Simulation summary

formula, symmetry, method, result
monoclinic Tl₃NpSe₄, C2/c, r2SCAN+rVV10, magnitude of the Np spin magnetic moment with spin-orbit coupling 2.91 μ_B; net spin moment with SOC 2.88 μB per formula unit
tetragonal MnRh₆Ir, P4/mmm, r2SCAN, magnitude of the Mn spin magnetic moment with spin-orbit coupling 3.80 μ_B
rhombohedral CeIBrF, R3m, r2SCAN+rVV10, magnitude of the Ce spin magnetic moment with spin-orbit coupling 0.95 μ_B
hexagonal TlNiF₃, -, r2SCAN+U, magnitude of the Ni spin magnetic moment with spin-orbit coupling 1.74 μ_B; net spin moment with SOC 0.67 μB per formula unit
cubic Ba₄ScPu₃O₁₂, Im3̄m, r2SCAN, magnitude of the Pu spin magnetic moment with spin-orbit coupling 3.10 μ_B; net spin moment with SOC 10.52 μB per formula unit
trigonal Ac₃ZnFe₂O₉, P3̄m1, r2SCAN+U, magnitude of the Fe spin magnetic moment with spin-orbit coupling 3.74 μ_B; net spin moment with SOC 8.99 μB per formula unit
BaNiIr2, R3m, r2SCAN, magnitude of the Ni spin magnetic moment with spin-orbit coupling 0.50 μ_B; magnitude of the Ir spin magnetic moment with spin-orbit coupling 0.48 μ_B
triclinic Sr₃LaMn₂W₂O₁₂, P1, r2SCAN+U, magnitude of the Mn spin magnetic moment with spin-orbit coupling 4.15 μ_B
orthorhombic RbAuPuTe₃, Cmcm, r2SCAN+rVV10, magnitude of the Pu spin magnetic moment with spin-orbit coupling 4.36 μ_B
monoclinic U₂HfSe₆, C2/m, r2SCAN+rVV10, magnitude of the U spin magnetic moment with spin-orbit coupling 1.85 μ_B; net spin moment with SOC 3.79 μB per formula unit
tetragonal NaLi₂NpS₄, I4̄m2, r2SCAN, magnitude of the Np spin magnetic moment with spin-orbit coupling 2.18 μ_B
RhIr3Si4, Pm, r2SCAN, magnitude of the Ir spin magnetic moment with spin-orbit coupling 0.12 μ_B; net spin moment with SOC 0.06 μB per formula unit
zircon-type PaSiO₄, -, r2SCAN, magnitude of the Pa spin magnetic moment with spin-orbit coupling 0.75 μ_B